DFT results

[TASK] Hg3K3Rb3SeTe2 (No. 44), at 3 gigapascals: calculated band gap = 3.26 eV
[v2-sregTM] Al2B2GaN5 (No. 160), ε_biax = -2.25% in the (0001) plane, all other strains zero: calculated band gap = 2.38 eV
[HSE06 hybrid DFT] I3RbTl2 (No. 139): calculated band gap = 3.15 eV
[DFT (PBEsol)] HfTe (P-6m2), at 2 GPa: calculated band gap = 0.00 eV
[HSE06 hybrid DFT] Na7NbP4 (No. 31): calculated band gap = 1.90 eV
[HSE06 hybrid DFT] ordered AgIn1.5Al1.5 (No. 155) (remark: doubtful: it relaxed to a cell whose proportions differ from the given one's by over 8%): calculated band gap = 0.00 eV
[HSE06 hybrid DFT] AsPbRh2 (No. 26), in the Rh2GeAs lattice: calculated band gap = 0.00 eV
[GLLB-SC] CsCl-type CsBr (Pm-3m), on the r2SCAN+rVV10 structure: calculated band gap = 8.29 eV; vs expt.: band gap 7.3 eV
[HSE06 hybrid DFT] Ba3MgS6U (No. 167): calculated band gap = 2.29 eV
[GW (G₀W₀@r2SCAN)] Cd2SiO4 (Fddd): calculated band gap = 3.80 eV
[DFT (PBEsol)] Co3Ta2V (No. 194): calculated band gap = 0.00 eV
[r2SCAN meta-GGA] AgIr2Y3 (No. 123): calculated band gap = 0.00 eV